First-principles data

non-crystalline O66.67Zr33.33, point defect Ge_Zr, site-averaged, E_F at the VBM, chemical potentials referenced to elemental Ge and ω-Zr
functional: r2SCAN meta-GGA
remark: the same calculation in HSE06 failed its lab check; a learned potential made the glass
formation energy (charge +1): 6.01 eV
formation energy (charge 0): 6.26 eV
formation energy (charge -1): 9.76 eV
formation energy (charge -2): 11.81 eV

non-crystalline O57.14Al28.57Mg14.29, point defect Os_Mg, site average, E_F = 0 at the VBM, chemical potentials from bulk hcp Os and hcp Mg
functional: r2SCAN meta-GGA
remark: the same calculation in HSE06 failed its lab check; a learned potential made the glass
formation energy (charge +3): 3.74 eV
formation energy (charge +2): 4.03 eV
formation energy (charge +1): 5.36 eV
formation energy (charge 0): 7.81 eV
formation energy (charge -1): 11.27 eV

non-crystalline O66.67Hf33.33, point defect Tl_Hf, site average, E_F = 0 at the VBM, chemical potentials from bulk hcp Tl and hcp Hf
functional: r2SCAN meta-GGA
remark: the same calculation in HSE06 failed its lab check; a learned potential made the glass
formation energy (charge 0): 10.45 eV
formation energy (charge -1): 10.90 eV
formation energy (charge -2): 14.00 eV
formation energy (charge -3): 16.08 eV

MgO, neutral O vacancy, rock-salt, charge 0
functional: CCSD(T) embedded in RPA+
remark: this method missed its lab check
formation energy (against half a free O2 molecule): 7.58 eV

non-crystalline O63.64Zr18.18Al18.18, point defect Ce_Zr, mean of the sampled sites, Fermi energy at the valence band edge, μ_Ce from fcc Ce, μ_Zr from ω-Zr
functional: r2SCAN meta-GGA
remark: the same calculation in HSE06 failed its lab check; a learned potential made the glass
formation energy (charge +1): 0.63 eV
formation energy (charge 0): 0.70 eV
formation energy (charge -1): 3.25 eV

non-crystalline O45.45Si36.36N18.18, point defect Co_Si, E_F = E_VBM, μ_Co = E(fcc Co), μ_Si = E(elemental Si), energies per atom, average over sites
functional: r2SCAN meta-GGA
remark: the same calculation in HSE06 failed its lab check in oxides; a learned potential made the glass
formation energy (charge +1): 6.41 eV
formation energy (charge 0): 6.12 eV
formation energy (charge -1): 6.90 eV
formation energy (charge -2): 9.79 eV